First-principles data

[r²SCAN] MnTi3O7 in P21/m: total magnetic moment per formula unit = 0.00 μB
[r²SCAN] Sn6Ge in P-1: total magnetic moment per formula unit = 0.00 μB
[r²SCAN] FeRh2In in R-3m (remark: not the ground state): total magnetic moment per formula unit = 0.00 μB
[r2SCAN+rVV10] NaInSnTe4 in I-4: total magnetic moment per formula unit = 0.00 μB
[LAK] HfMn in P-6m2 (remark: not the ground state): total magnetic moment per formula unit = 3.16 μB
[r²SCAN] U2TiC2 in P2/c (remark: the magnetic order is undecided): total magnetic moment per formula unit = 0.00 μB
[PBE0] Li2ZrTeO6 in R3: total magnetic moment per formula unit = 0.00 μB
[r²SCAN] CrIr5As in P4/mmm (remark: another spin order may be lower): total magnetic moment per formula unit = 1.10 μB
[r2SCAN+rVV10] HgSnAs2 in P-4m2: total magnetic moment per formula unit = 0.00 μB
[r2SCAN+U] AgCuScCl6 in C2/c: total magnetic moment per formula unit = 0.00 μB
[r2SCAN+U+rVV10] WBr2Cl2 in Cmmm: total magnetic moment per formula unit = 0.00 μB
[r²SCAN] Mg3HfIr4 in P4/mmm: total magnetic moment per formula unit = 0.00 μB
[r²SCAN] K2CoH5 in I4mm: total magnetic moment per formula unit = 0.00 μB
[r2SCANh] Ba3ZnNb2O9 in P-3m1: total magnetic moment per formula unit = 0.00 μB
[r2SCAN+U] La2AlVO6 in P21/c: total magnetic moment per formula unit = 0.00 μB
[r2SCAN+rVV10] Hg3BeSe4 in I-42m: total magnetic moment per formula unit = 0.00 μB
[r2SCAN+rVV10] ScMn2Al4 in I4/mmm (remark: other calculations of this phase find no net moment): total magnetic moment per formula unit = 4.40 μB
[r²SCAN] HfMnP in Pnma: total magnetic moment per formula unit = 2.1 μB
[r2SCAN+D3(BJ)] LiDyPCl in R3m (remark: another spin order may be lower): total magnetic moment per formula unit = 5.00 μB
[HSE06] PbMoO4 in I41/amd: total magnetic moment per formula unit = 0.00 μB
[r²SCAN] Hf2SnB2 in P63/mmc: total magnetic moment per formula unit = 0.00 μB
[GGA-PBE] Fe2Hf5O12 in P-1: total magnetic moment per formula unit = 0.00 μB
[HSEsol] Cs2UCl6 in P-3m1: total magnetic moment per formula unit = 2.00 μB
[HSE06] Li3CrF6 in Pna21: total magnetic moment per formula unit = 0.00 μB
[r²SCAN] Ba2TaO4 in Pnma (remark: the magnetic order is undecided): total magnetic moment per formula unit = 0.99 μB
[r²SCAN] YFe in Cmcm: total magnetic moment per formula unit = 0.00 μB
[r²SCAN] Sc4GeSe3 in I4/mmm: total magnetic moment per formula unit = 0.00 μB
[GGA-PBEsol] Mg4Rh7P6 in Im-3m: total magnetic moment per formula unit = 0.00 μB
[r2SCAN+rVV10] MnCrTe4 in P2/m: total magnetic moment per formula unit = 0.00 μB
[r2SCAN+rVV10] Tl2Se3(PF6)2 in P-1: total magnetic moment per formula unit = 0.00 μB
[r2SCAN+rVV10] RbTh2Sb3 in P-3m1: total magnetic moment per formula unit = 0.00 μB
[GGA-PBEsol] La3RhIn5 in P-62m: total magnetic moment per formula unit = 0.00 μB